Calculated properties

formula	symmetry	case	theory	electronic specific heat coefficient C_el/T [mJ/(mol K²)]
lutetium cobalt germanide LuCoGe₃	I4mm	-	PBEsol+DMFT	3.750
L12 Ni3Co	Pm-3m	-	PBEsol+DMFT	112.40
TiZr₃ intermetallic	Pm3̄m	-	PBEsol+DMFT	16.288
nickel tin antimonide Ni₈Sn₂Sb	Immm	-	PBEsol+DMFT	22.53
ruthenium vanadium oxide Ru₂VO₆	P4₂/mnm	-	PBEsol+DMFT	18.639
Pt₇Ni₄ intermetallic	P1̄	-	PBEsol+DMFT	81.95
nickel bismuth telluride NiBiTe	Pmn2₁	-	PBEsol+DMFT	5.874
barium strontium ruthenium oxide BaSrRu₂O₆	P6₃/mmc	-	PBEsol+DMFT	37.58
WCr₃P₆Sb₂	Cm	-	PBEsol+DMFT	11.80
IrNi₅ intermetallic	P6̄2m	under 4 GPa	PBEsol+DMFT	51.522
ZrCoBC	-	(100) film, about 10 Å thick (on the ordered crystal's own axes), with Pt for the outermost Co	PBEsol+DMFT	4.084
Co₂Ni₂Cu₃ intermetallic	Imm2	under 8 GPa	PBEsol+DMFT	106.40
manganese gallium boride MnGaB	Cmmm	-	PBEsol+DMFT	6.909
iridium ruthenium telluride Ir₃RuTe₈	R3̄	-	PBEsol+DMFT	25.34
1T-VS₂	-	-	PBEsol+DMFT	9.324
CrCo2NiN	P4/mmm	-	PBEsol+DMFT	38.225
Ti3AsN	P63/mmc	-	PBEsol+DMFT	17.735
zirconium titanium arsenide Zr₃TiAs₄	P3m1	-	PBEsol+DMFT	7.496
HP-LaPdSn	-	-	PBEsol+DMFT	2.241
molybdenum tungsten aluminum nitride MoW₂AlN₄	P3m1	-	PBEsol+DMFT	13.600
ScRhCoCd intermetallic	Imm2	-	PBEsol+DMFT	11.128
VWS₃Se	P3m1	under 2 GPa	PBEsol+DMFT	12.114
Fe₂Ga intermetallic	I4/mcm	-	PBEsol+DMFT	114.66
tantalum vanadium boride Ta₂VB₄	Immm	-	PBEsol+DMFT	7.686
TiIrCoCu intermetallic	F4̄3m	-	PBEsol+DMFT	13.780
copper titanium arsenide CuTi₂As₃	P4̄m2	-	PBEsol+DMFT	9.504
scandium cobalt aluminum germanide Sc₃CoAl₃Ge₂	P6̄2m	-	PBEsol+DMFT	7.542
W₃VS₃Se₅	P3m1	-	PBEsol+DMFT	14.05
TaHfV2N4	Pmm2	-	PBEsol+DMFT	14.320
iron cobalt sulfide Fe₃CoS₆	R3̄	-	PBEsol+DMFT	55.09
Y2Ni2Te	P-6m2	-	PBEsol+DMFT	15.575
iron silicide Fe₅Si	P6̄2m	under biaxial strain of -0.5% in the (0001) plane	PBEsol+DMFT	55.362